compound, symmetry, case, functional, remark, result
rhombohedral GdOF, -, at 600 kelvin, r²SCAN, -, lattice heat conductivity 3.4 W m⁻¹ K⁻¹; isotopically pure lattice thermal conductivity 3.4 W m⁻¹ K⁻¹; lattice thermal conductivity including grain-boundary scattering (100 nm grains) 2.8 W m⁻¹ K⁻¹; lattice heat diffusivity 1.2 mm²/s; constant-volume volumetric heat capacity ρc_v 2.87 MJ/(m³ K); heat-capacity-weighted anharmonic linewidth (% of frequency) 5.7
CH3F2NOS, P-1, at 0.5 GPa, rVV10, -, calculated bandgap 4.39 eV
monoclinic FePtNi10, "C2/m, no. 12", "ε_[010] = -2.4%, uniaxial", r2SCAN+rVV10, -, D(E) averaged from about 0.4 eV below to about 0.4 eV above EF 0.947 states/eV per atom; spin polarization near EF -69.82 %; max. atomic spin moment ms 3.244 μB
orthorhombic SnSiO3, "Cmcm, no. 63", -, r2SCAN+D3(BJ), -, calculated bandgap 0.22 eV
hexagonal Ti3AgN, "P63/mmc, no. 194", -, PBEsol, -, lowest zone-centre optic mode frequency (negative when imaginary) 96.81 cm⁻¹; e-ph resistivity at room temperature (I ∥ ab) 81.33 μΩ·cm; phonon-induced electrical resistivity in the c direction at room temperature 45.64 μΩ·cm; λe-ph 0.422; electronic mean free path ℓ at room temperature 2.936 nm
monoclinic C10H8I2N2Pt, "C2/c, no. 15", pressurized to 2 GPa, LDA, doubtful, electron band mass 2.19 m₀
orthorhombic CaB5O7F3, "Cmc21, no. 36", -, r²SCAN, -, VB1–VB2 splitting 0.03 eV
tetragonal Tl2AsOF5, "I4mm, no. 107", -, r2SCAN+rVV10, -, ΔE_hull 30 meV/atom; energy of cohesion 3.71 eV atom⁻¹; ρ 6.57 g/cm^3; formation enthalpy with spin-orbit coupling -1.993 eV atom⁻¹
orthorhombic SrCaSn (100)/monoclinic HfZrO4 (001) [ferroelectric hafnia (100)], -, -, r2SCAN+rVV10, -, work of separation per unit area 0.894 J m⁻²; minimum distance across the interface d_min 2.28 Å; dipole potential step across the interface -1.12 eV
orthorhombic BaSrSnO4, "Cmcm, no. 63", -, B1WC, -, calculated max. energy gap near EF 4.189 eV; calculated occupied-unoccupied gap 4.189 eV
tetragonal La3Rh2Zn, "P4/mmm, no. 123", -, r²SCAN, -, average Bader charge of La 1.29 e; average Bader charge of Rh -1.47 e; average Bader charge of Zn -0.93 e
monoclinic La3Bi6SbAs2, "C2/m, no. 12", -, r²SCAN, -, lowest zone-centre optic mode frequency (negative when imaginary) 18.08 cm⁻¹
PdGa2F8, C2/m, -, M11-L, -, calculated bandgap 1.87 eV
anti-CdCl2-type Cs2O, -, Cl(O) center, r2SCAN+rVV10 with HSE06 band edges, further charges may be stable, (1+/0) level relative to the valence band maximum 2.21 eV; (1+/0) level's depth below the conduction band minimum 0.05 eV
Mg2C3, C2/m, "Si on C's site, site 2a at 0 0 0", r2SCAN with HSE06 band edges, -, number of unpaired electrons in the 0 charge state 0.00; number of unpaired electrons in the -1 charge state 1; number of unpaired electrons in the -2 charge state 0.00
ScSnSe3, Cmc21, -, HSE06, -, calculated band gap with SOC 0.00 eV
InGaIrO6, P-31c, at 300 K, r²SCAN, -, size of cubic forces relative to harmonic forces in per cent for classical thermal motion 14; Γ_4ph as a percentage of Γ_total for heat-carrying phonons 4; percentage of κ_lat carried by phonon coherences 3
tetragonal NdMn4Al8, "I4/mmm, no. 139", -, r²SCAN, -, stiffness coefficient c11 230 GPa; stiffness coefficient c12 27.2 GPa; stiffness coefficient c13 33.2 GPa; stiffness coefficient c33 189 GPa; stiffness coefficient c44 72.5 GPa; stiffness coefficient c66 63.5 GPa
monoclinic CaTi(PO4)2, "C2/m, no. 12", -, r2SCAN with spin–orbit coupling, -, spin splitting of the valence band 0.00 meV; valence-band spin-splitting constant 0.00 eV Å; energy separation of the spin-split conduction bands 0.00 meV; SOC-induced spin-splitting parameter α (conduction band) 0.00 eV Å
rhombohedral ZnThN2, "R-3m, no. 166", -, r²SCAN, -, ΔE_hull 0.0 meV/atom; energy of cohesion 5.37 eV atom⁻¹; ρ 7.41 g/cm^3; formation enthalpy with spin-orbit coupling -1.126 eV atom⁻¹
monoclinic SnTiSe2Te2, "P2/m, no. 10", -, LDA, -, D(E) averaged from about 0.2 eV below to about 0.2 eV above EF 0.444 states/eV per atom
PdTe2/ML PtS2, -, -, r2SCAN+rVV10, -, unrelaxed separation energy per unit area 0.280 J m⁻²; vertical separation dz at the interface 3.272 Å; contact work function 4.794 eV; ΔE_vac on adding the sheet 0.243 eV
rhombohedral Mg2AsI, "R-3m, no. 166", -, r2SCAN+rVV10 shifted to the HSE06 gap, -, calculated absorption onset energy minus bandgap 0.85 eV; direct absorption onset at α = 10 μm⁻¹ 3.20 eV; α at 589 nm (direct transitions only) 1.1 per μm; photovoltaic efficiency limit of a 0.5 μm film from direct optical transitions 10.8 %
rhombohedral Cs28HgZn7P14, "R-3, no. 148", -, HSE06, -, calculated band gap with SOC 1.51 eV; ρ 3.70 g/cm^3; energy relative to the most stable decomposition products 28 meV/atom